Calculated properties

We ran r²SCAN on ZrTa3Ru4 in No. 47 and found that its average Bader volume per Zr atom is 12.8 Å^3, its average Bader volume per Ta atom is 13.7 Å^3 and its average Bader volume per Ru atom is 18.8 Å^3. When ordered Mg0.5Hg0.5Se in No. 31 is calculated with HSE06 with spin–orbit coupling, the S (undoped, τ ∝ 1/DOS, 900 K) is -719 μV K⁻¹.